First-principles data

r2SCAN+U predicts that VMnNaO₄ (Fdd2, #43) has a cell volume (56 atoms) of 708.4 Å³.
PBE predicts that V₃TiO₈ (Cmmm, #65) has a unit cell volume (24 atoms) of 243.1 Å³ and a volume per atom of 10.13 Å³.
PBEsol predicts that NbTa₂TiO₈ (Imm2, #44) has a unit-cell volume of 273.1 Å³, a number of atoms in the cell of 24 and a volume per atom of 11.38 Å³.
PBE gives NbTaN₂ (C2, #5) a conventional cell volume of 262.6 Å³, a number of formula units Z of 6 and a volume per atom of 10.94 Å³.
revPBE gives rhombohedral NbKO₃ a cell volume (hexagonal axes) of 207.1 Å³, a number of atoms in the cell of 15 and a volume per atom of 13.81 Å³.
r2SCAN gives CuScSeS (C2/m) a unit cell volume of 313.6 Å³ and a number of atoms in the cell of 16.
optB86b-vdW predicts that AlZn₂Au₄ (I4/mmm, #139) has a conventional cell volume (14 atoms) of 240.7 Å³.
r2SCAN+rVV10 gives Ba3Mg2P4 (C2/m) a volume of the conventional unit cell (Z = 2) of 489.4 Å³ and a volume per atom of 27.19 Å³.
r2SCAN predicts that Ni2MnAl (Fm-3m) has a unit cell volume of 189.9 Å³, a number of atoms in the cell of 16 and a volume per atom of 11.87 Å³.
r2SCAN predicts that WAlN₃ (Ama2, #40) has a volume of the conventional unit cell (20 atoms) of 268.4 Å³.
r2SCAN gives Ru₄TiZrCr₂Ba₆K₂O₂₄ (C2/m, #12) a cell volume V of 1018 Å³ and a number of atoms in the cell of 80.
BEEF-vdW predicts that YAuSi (P63mc) has a cell volume of 124.5 Å³, a number of atoms in the cell of 6 and a volume per atom of 20.75 Å³.